DFT results

Task: estimate the HSE06 hybrid DFT result for CsPbMoF6 (Imma).
Answer: size of the largest magnetic moment inside any molybdenum atomic sphere 1.72 Bohr magnetons

Q: What does HSE06 hybrid DFT give for U2Cm3O10 (Cm)?
A: The max abs(mCm) within atomic spheres is 6.49 Bohr magnetons and the size of the largest magnetic moment inside any uranium atomic sphere is 0.87 Bohr magnetons.

Q: What does HSE06 hybrid DFT give for FePtBr6 (C2/c)?
A: The size of the largest magnetic moment inside any iron atomic sphere is 3.63 Bohr magnetons.

Q: What does HSE06 hybrid DFT give for LiCuMnCl4 (Imma)?
A: The size of the largest magnetic moment inside any manganese atomic sphere is 4.48 Bohr magnetons.

Q: What does HSE06 hybrid DFT give for Tl2Zn3RhF12 (C2/m)?
A: The size of the largest magnetic moment inside any rhodium atomic sphere is 0.62 Bohr magnetons.

Q: What does HSE06 hybrid DFT give for Bi4(BO3)4(O2) (P-1)?
A: The size of the largest magnetic moment inside any oxygen atomic sphere is 0.55 Bohr magnetons.

Q: What does HSE06 hybrid DFT give for Ti3Sn2V(PO4)6 (R3)?
A: The size of the largest magnetic moment inside any vanadium atomic sphere is 1.54 Bohr magnetons and the size of the largest magnetic moment inside any titanium atomic sphere is 0.69 Bohr magnetons.

Q: What does HSE06 hybrid DFT give for InTi2I6 (C2)?
A: The size of the largest magnetic moment inside any titanium atomic sphere is 1.67 Bohr magnetons.

Task: estimate the HSE06 hybrid DFT result for MnNpF6 (Fm-3m).
Answer: size of the largest magnetic moment inside any manganese atomic sphere 4.27 Bohr magnetons and size of the largest magnetic moment inside any neptunium atomic sphere 2.58 Bohr magnetons

Q: What does HSE06 hybrid DFT give for FeV3O8 (C2)?
A: The size of the largest magnetic moment inside any iron atomic sphere is 3.82 Bohr magnetons, the size of the largest magnetic moment inside any vanadium atomic sphere is 1.29 Bohr magnetons and the size of the largest magnetic moment inside any oxygen atomic sphere is 0.10 Bohr magnetons.

Q: What does HSE06 hybrid DFT give for SnV3O8 (P1)?
A: The size of the largest magnetic moment inside any vanadium atomic sphere is 0.81 Bohr magnetons.

Q: What does HSE06 hybrid DFT give for KAg2VBr6 (P1)?
A: The size of the largest magnetic moment inside any vanadium atomic sphere is 1.85 Bohr magnetons.